Calculated properties

ordered YCu2Ga0.5Al1.5 in P-4m2, tetragonal; r2SCAN; shear modulus 41.3 GPa; Young's modulus (Y) 109 GPa; Poisson's ratio ν 0.32; mass density 5.69 g/cm^3; inverse volume compressibility 101 GPa; AU 0.23
Co2Gd3Ge4 in C2/m, monoclinic; r2SCAN; shear modulus 58.1 GPa; Young's modulus (Y) 145 GPa; Poisson's ratio ν 0.24; mass density 8.44 g/cm^3; inverse volume compressibility 94.0 GPa; AU 0.52
TlCr4VS8 in Cm; r2SCAN; shear modulus 39.0 GPa; Young's modulus (Y) 96.5 GPa; Poisson's ratio ν 0.24; mass density 4.60 g/cm^3; inverse volume compressibility 59.9 GPa; AU 0.43
Mn4LiO8 in P212121, orthorhombic; r²SCAN+U; shear modulus 67.4 GPa; Young's modulus (Y) 170 GPa; Poisson's ratio ν 0.26; mass density 4.31 g/cm^3; inverse volume compressibility 120 GPa; AU 0.44